First-principles data

Crystal & Symmetry & System & Method & Quadrupolar splitting for Au [mm/s] \\
\hline
Nb$_6$IrAu & #200 & 197Au Mössbauer spectrum & r2SCAN & 0.00 \\
Rh$_2$AuSn & #225 & 197Au Mössbauer spectrum & r2SCAN & 0.00 \\
Au2AgSn & Fm-3m & 197Au Mössbauer spectrum & r2SCAN & 0.00 \\